DFT results

Within HSE, a (110) slab of ordered Cd₀.₅Zn₀.₅SiAs₂ (I4̄, tetragonal) (As termination above ZnSi, from the bulk band edges) is found to have a surface electron affinity χ of 3.78 eV. A (201) slab of La₅O₂NS₄ (C2/m, monoclinic) (S termination above O, from the bulk band edges) was studied in HSE, where its surface electron affinity χ equals 3.11 eV. A two-dimensional crystal of hafnium diselenide (R3̄m, rhombohedral) (4 ML) was studied in SCAN+rVV10, where its surface electron affinity χ equals 5.12 eV. A (100) slab of PdYAs (Pnma, orthorhombic) (3.5 Å thin film) was studied in r2SCAN+D3(BJ)-ATM, where its surface electron affinity χ equals 2.29 eV. Within r²SCAN, the (110) surface of Ta2Co2AlSb (I-42d) (ending in Ta2Co2AlSb over Ta2Co2AlSb, from the bulk band edges) is found to have a surface electron affinity χ of 3.65 eV. A (112̄) slab of BaSF (C2/m, monoclinic) (F termination above BaS, from the bulk band edges) was studied in HSE, where its surface electron affinity χ equals 1.18 eV. Within r²SCAN, the (131) surface of Sc2Se3 (C2/m) (ending in Sc2Se3 over Sc2Se3, from the bulk band edges) is found to have a surface electron affinity χ of 4.50 eV. Within r²SCAN, the (001) surface of BeZnSn2As4 (I-4) (ending in half a plane of As over BeSn, from the bulk band edges) is found to have a surface electron affinity χ of 4.35 eV.